Calculated properties

- monoclinic Nb12WO33: hybrid DFT (HSE06) volume of the unit cell (Z = 2) 1264 Å³
- In5AlN6 (Pmm2): DFT (PBEsol) volume of the unit cell 174.5 Å³, number of atoms in the cell 12, volume per atom 14.54 Å³
- Am2MoN4 (Fddd): DFT (r2SCAN) volume of the unit cell 863.5 Å³, number of atoms in the cell 56, volume per atom 15.42 Å³
- Ni3Pd5 (Im-3m, cubic): DFT (r2SCAN) volume of the unit cell 432.0 Å³, number of atoms in the cell 32
- Ca3Mn2O7 (Cmc21): r2SCAN+U volume of the unit cell (Z = 4) 531.4 Å³
- Al3InGa4As8 (R3m, rhombohedral): GFN1-xTB (tight binding) volume of the unit cell (hexagonal axes) 1113 Å³, number of formula units Z 3
- L21 ScCu2Al: DFT (PBEsol) volume of the unit cell 230.1 Å³, number of atoms in the cell 16
- Mg6CdZnSe8 (Cmmm, orthorhombic): MACE-MPA-0 (machine-learned potential) volume of the unit cell (32 atoms) 673.2 Å³, volume per atom 21.04 Å³
- Ni5ZrO4(BO3)2 (Pmc21): r2SCAN+U volume of the unit cell (Z = 2) 356.8 Å³
- PbRhF6 (R-3m, rhombohedral): SevenNet-0 (machine-learned potential) volume of the unit cell (hexagonal axes) 333.3 Å³, number of formula units Z 3, volume per atom 13.89 Å³
- SrGaGeH (P3m1, trigonal): r2SCAN+rVV10 volume of the unit cell (Z = 1) 75.56 Å³
- Tm5Pt2 (C2/c, monoclinic): r2SCAN+rVV10 volume of the unit cell 700.8 Å³, number of formula units Z 4
- stannite-type Cu2ZnSnS4: CHGNet 0.3.0 (machine-learned potential) volume of the unit cell 326.1 Å³, number of atoms in the cell 16
- YOs2Si2 (I4/mmm): DFT (r2SCAN) volume of the unit cell (10 atoms) 166.8 Å³
- H3SI (R3m, rhombohedral): HSE06+D3 volume of the unit cell (hexagonal axes, Z = 3) 280.3 Å³, volume per atom 18.69 Å³
- ScPdCuAu (P4/nmm, tetragonal): DFT (r2SCAN) volume of the unit cell (8 atoms) 128.5 Å³, volume per atom 16.06 Å³
- Si (P-62m, hexagonal): DFT (PBEsol) volume of the unit cell 127.3 Å³, number of atoms in the cell 9
- beta-Sn: DFT (PBEsol) volume of the unit cell (4 atoms) 107.6 Å³
- PtSe (R3m, rhombohedral): DFT (r2SCAN) volume of the unit cell (hexagonal axes, 18 atoms) 346.5 Å³
- Lu2Si2O7 (C2/m): vdW-DF volume of the unit cell (22 atoms) 290.5 Å³
- NbWO4 (I41md): DFT (r2SCAN) volume of the unit cell (24 atoms) 274.3 Å³
- K2Y2Si2SeS7 (P1): DFT (PBEsol) volume of the unit cell (14 atoms) 341.5 Å³
- Co4HfTiSi4 (Cmmm, orthorhombic): PET-OMat-S (machine-learned potential) volume of the unit cell (20 atoms) 262.5 Å³
- Lu3Au5 (P-62m, hexagonal): OFR2 volume of the unit cell 164.1 Å³, number of formula units Z 1
- Li2CuNbS4 (I-4, tetragonal): DFT (r2SCAN) volume of the unit cell (Z = 2) 329.0 Å³
- Ag2In2Te3Se (C2): SevenNet-0 (machine-learned potential) volume of the unit cell 538.4 Å³, number of formula units Z 2
- ScSe2 (C2/m, monoclinic): DFT (PBEsol) volume of the unit cell 246.2 Å³, number of atoms in the cell 12
- Sc4Ir2CoNi (C2/m): SevenNet-0 (machine-learned potential) volume of the unit cell (Z = 2) 261.2 Å³
- MgTlAlTe4 (I-4): PET-OMAD-S (machine-learned potential) volume of the unit cell (14 atoms) 462.2 Å³, volume per atom 33.01 Å³
- Fe5CoRh2 (P42/mmc, tetragonal): MACE-MPA-0 (machine-learned potential) volume of the unit cell 204.0 Å³, number of atoms in the cell 16
- PbSi7C3Ge5 (R3m, rhombohedral): HSE12 volume of the unit cell (hexagonal axes, 48 atoms) 859.0 Å³
- ScSF (P4/nmm, tetragonal): DFT (r2SCAN) volume of the unit cell (Z = 2) 82.44 Å³